* TiPt2Ni (space group P4/mmm): optPBE-vdW unit cell volume (Z = 1) 57.54 Å³
* C49 TiSi2 (space group Cmcm): LDA unit cell volume (12 atoms) 164.0 Å³
* Bi2Sb2Se3TeS2 (space group #6): PBE+D3(BJ) unit cell volume 272.7 Å³, number of atoms in the cell 10, volume per atom 27.27 Å³
* NaSnC3 (space group P-3m1): r2SCAN+rVV10 unit cell volume 168.1 Å³, number of formula units Z 2
* AlGa4Sb3As2 (space group R3m): PET-OMat-S (machine-learned potential) unit cell volume (hexagonal axes, 30 atoms) 827.7 Å³
* HfV5Sn2 (space group P-4m2): PET-OMat-S (machine-learned potential) unit cell volume (Z = 1) 131.1 Å³
* Tl2SeS (space group #69): rev-vdW-DF2 unit cell volume 882.2 Å³, number of formula units Z 8
* AgCu3Al3 (space group #160): GGA-PBEsol unit cell volume (hexagonal axes) 291.6 Å³, number of formula units Z 3
* Cd5SSe2Te2 (space group #160): PET-OMAD-S (machine-learned potential) unit cell volume (hexagonal axes) 892.2 Å³, number of atoms in the cell 30
* Cd2Sn2AsP3 (space group #7): GGA-PBE unit cell volume 433.6 Å³, number of formula units Z 2
* Mg6SSe5 (space group P31m): SevenNet-0 (machine-learned potential) unit cell volume (Z = 1) 316.2 Å³, volume per atom 26.35 Å³
* Nb2CN (space group #129): PET-MAD-S 1.6 (machine-learned potential) unit cell volume 88.74 Å³, number of atoms in the cell 8
* YFe10Ge2 (space group Immm): GGA-PBE unit cell volume (Z = 2) 340.9 Å³
* AgCdInPo3 (space group #20): r2SCAN+rVV10 unit cell volume 886.8 Å³, number of atoms in the cell 24
* In4GaPAs4 (space group Imm2): r²SCAN unit cell volume (20 atoms) 534.4 Å³
* Li2Ba3Te2F4 (space group #139): HSEsol unit cell volume 496.5 Å³, number of atoms in the cell 22
* Pt2Si3 (space group P63/mmc): r²SCAN unit cell volume (Z = 2) 159.1 Å³
* YRuGa (space group Pnma): r²SCAN unit cell volume (12 atoms) 227.4 Å³
* V3WAl (space group #2): r²SCAN unit cell volume (Z = 4) 283.8 Å³, volume per atom 14.19 Å³
* MnP-type chromium arsenide: PBE+U unit cell volume (Z = 4) 143.6 Å³
* BaMnH3 (space group #221): r²SCAN unit cell volume (Z = 1) 65.85 Å³
* VRh5Ir6 (space group #71): r²SCAN unit cell volume (24 atoms) 332.9 Å³
* CsLiTeO4 (space group #216): r²SCAN unit cell volume 616.6 Å³, number of atoms in the cell 28
* Ag2CdGeSe3Te (space group #8): GGA-PBEsol unit cell volume (Z = 2) 431.3 Å³, volume per atom 26.95 Å³
* ZnAl2B6 (space group #191): TM unit cell volume 76.28 Å³, number of formula units Z 1, volume per atom 8.476 Å³
* NbRhPtPd (space group #99): HSE unit cell volume (4 atoms) 60.97 Å³
* ferroelectric orthorhombic hafnium dioxide: GGA-PBEsol unit cell volume (12 atoms) 130.6 Å³
* Au5In2 (space group #66): r2SCAN+rVV10 unit cell volume (Z = 4) 527.5 Å³, volume per atom 18.84 Å³
* Ca2Al4SnGe (space group Cmmm): vdW-DF2 unit cell volume 373.6 Å³, number of formula units Z 2, volume per atom 23.35 Å³
* scandium (Sc) (space group #166): GGA-PBE unit cell volume (hexagonal axes) 222.2 Å³, number of atoms in the cell 9
* Li3Mn4O8 (space group #3): r2SCAN+U unit cell volume 141.2 Å³, number of formula units Z 1
* SnSb4Se7 (space group #164): BEEF-vdW unit cell volume 355.5 Å³, number of atoms in the cell 12, volume per atom 29.63 Å³